| compound | space group | theory | Vzz at the H nucleus [×10²¹ V/m²] | asymmetry parameter of the electric field gradient at H | absolute value of eQV_zz/h at the hydrogen nucleus [MHz] | highest zero-field quadrupole resonance frequency of the H nuclei [MHz] |
|---|---|---|---|---|---|---|
| Ra2GaHP4O14 | P-1 | r2SCAN meta-GGA | 0.53 | 0.51 | 0.037 | 0.032 |